r²SCAN gives Ge2Te3 (R-3m) an elastic shear modulus of 7 GPa and a Young's modulus of 18 GPa. r²SCAN gives Cu2HgS3SiTe (Cm) a root-mean-square displacement of silicon atoms along a at 298 K of 0.088 Å, a 298 K rms displacement ⟨u_c²⟩^(1/2) of silicon atoms of 0.091 Å, a root-mean-square displacement of tellurium atoms along a at 298 K of 0.095 Å and a 298 K rms displacement ⟨u_c²⟩^(1/2) of tellurium atoms of 0.108 Å. r²SCAN predicts that AsPt2Se3Y6 (C2/m) has an occupation n_4d per Y atom of 2.0, an occupied Y 4d band centre relative to E_F of -3.07 eV, an occupation n_5d per Pt atom of 9.0, an occupied Pt 5d band centre relative to E_F of -3.62 eV, an occupation n_4s per As atom of 1.5 and an occupied As 4s band centre relative to E_F of -11.10 eV. PBEsol gives Ag2O2Zn (Ibam) a compression modulus of 46 GPa. HSE06 predicts that GdLuO3 (Pnma) has a calculated E_g of 6.08 eV. r²SCAN gives RhSbTe (Pca21) a calculated lowest direct energy gap with spin–orbit effects of 0.58 eV. r²SCAN gives RbCON4H (P-1) an occupation n_2p per N atom of 3.4, an occupied N 2p band center relative to the valence band maximum of -4.72 eV, an occupation n_1s per H atom of 0.5 and an occupied H 1s band center relative to the valence band maximum of -8.96 eV. r²SCAN predicts that Na4P3 (Cmcm) has an elastic shear modulus of 20.1 GPa, a Young's modulus of 49.5 GPa, a Poisson's coefficient ν of 0.23, a ρ of 2.02 g/cm^3, a bulk modulus B of 30.2 GPa and a universal anisotropy index A^U of 0.14. r²SCAN predicts that Bi3Mn2 (R-3c) has a μ_Mn of 3.89 μB and a μ_Bi of -0.15 μB. LDA predicts that a neutral Te vacancy in a sheet of InSiTe3 (30-atom cell) (remark: doubtful) has a VBM depth below vacuum of 5.46 eV. PBEsol predicts that Se replacing vanadium in LuO4V (C2/c) (1 out of 4) has a net spin magnetization integrated over the cell of 1 μB and a largest on-site spin moment of 0.234 μB. PBEsol predicts that Ga2STe2 (Cc) has a formation enthalpy of -0.41 eV atom⁻¹.